With r2SCAN+rVV10, we obtain for orthorhombic KCdICl<sub>2</sub> in Cmcm a mean electron effective mass of 0.42 electron masses.

Calculations on rhombohedral Mg<sub>5</sub>PbSSe<sub>5</sub> in R3 with DFT (LDA) yield a mean electron effective mass of 0.29 electron masses.

With r2SCAN+rVV10, we obtain for Tl2Sr3Br8 in C2/m a mean electron effective mass of 0.54 electron masses.

With r2SCAN+D3(BJ), we obtain for hexagonal CaPdO<sub>3</sub> in P6<sub>3</sub>22 (remark: doubtful) a mean electron effective mass of 2.10 electron masses.

Calculations on monoclinic Li<sub>3</sub>CeNp<sub>2</sub>Se<sub>6</sub> in C2/m with DFT (r2SCAN) yield a mean electron effective mass of 0.51 electron masses.

With SCAN+rVV10, we obtain for orthorhombic Ga<sub>2</sub>AlSb<sub>2</sub>P in Imm2 a mean electron effective mass of 0.26 electron masses.

Calculations on triclinic Li<sub>4</sub>Mn<sub>3</sub>O<sub>7</sub> in P-1 with r2SCAN+U yield a mean electron effective mass of 2.10 electron masses.

Calculations on rhombohedral InSnBr<sub>3</sub> in R3c with HSE06 with spin-orbit coupling where it matters, over all directions yield a mean electron effective mass of 0.93 electron masses.

With DFT (r2SCAN), we obtain for pyrochlore La2Hf2O7 in Fd-3m a mean electron effective mass of 4.40 electron masses.

With r2SCAN+U, we obtain for triclinic Ti<sub>8</sub>O<sub>15</sub> in P1 a mean electron effective mass of 5.20 electron masses.

With r2SCAN+rVV10, we obtain for BaBiTe2F in P4/nmm a mean electron effective mass of 0.21 electron masses.

Calculations on CuReF6 in Cc with DFT (r2SCAN) yield a mean electron effective mass of 20.00 electron masses.

Calculations on orthorhombic BaMgZnO<sub>3</sub> in Cmcm with DFT (r2SCAN) yield a mean electron effective mass of 0.35 electron masses.

Calculations on orthorhombic K<sub>3</sub>TaO<sub>4</sub> in Fmm2 with DFT (r2SCAN) yield a mean electron effective mass of 0.60 electron masses.

Calculations on monoclinic Li<sub>2</sub>ScAsSe<sub>4</sub> in P2/m with DFT (r2SCAN) yield a mean electron effective mass of 0.31 electron masses.

Calculations on monoclinic Na<sub>2</sub>CuZnF<sub>6</sub> in P2<sub>1</sub>/c with DFT (r2SCAN) yield a mean electron effective mass of 9.10 electron masses.